According to r2SCAN+rVV10, Co2PtNb4Se12 (C2/m) has an average Bader charge of Co of 0.26 e, an average Bader charge of Pt of -0.07 e, an average Bader charge of Nb of 1.61 e and an average Bader charge of Se of -0.57 e.

According to r2SCAN with the coupling to phonons, La12Co5Ru (C2/m) has a γ (r2SCAN) of 103.03 mJ/(mol K²).

According to HSE06 hybrid DFT, Sr7CaTi8O24 (Pm-3m) has a computed SOC-corrected band gap of 3.33 eV.

At the r2SCAN+rVV10 level, Gd3NpO4Br4 (Amm2) shows a magnetic moment of 0.00 μ_B/atom.

At the r2SCAN meta-GGA level, Ac2MnSbS6 (P21/c) shows an EF-referenced center of mass of the occupied Sb 5s partial DOS of -8.60 eV, an electron occupation of the 5p subshell per antimony atom of 2.3, an electron occupation of the 3p subshell per sulfur atom of 4.7 and an EF-referenced center of mass of the occupied S 3p partial DOS of -2.69 eV.

According to HSE06 hybrid DFT, RbHoSnBr6 (P312) (remark: 4f levels left out) has a computed bandgap energy of 4.23 eV.

At the r2SCAN meta-GGA level, Sc6Rh5 (I4/mmm) (remark: the magnetic order is undecided) shows a largest atomic magnetic moment of 0.34 Bohr magnetons, a μ_0M_s of 0.09 T, an absolute spin polarisation at the Fermi level of 23 % and an E(lowest non-FM order) − E(FM) of 1 meV per magnetic atom.

According to r2SCAN meta-GGA, In2CoNiSb2 (R3m) (under biaxial strain of -1% in the (10-10) plane) (remark: without LO-TO splitting) has a maximum zone-center phonon frequency (no LO-TO splitting) of 205 1/cm.